Ba2Pd12As7 [P-3] by r²SCAN, from the Fermi surface => mean free-carrier plasma frequency ωpl 2.69 eV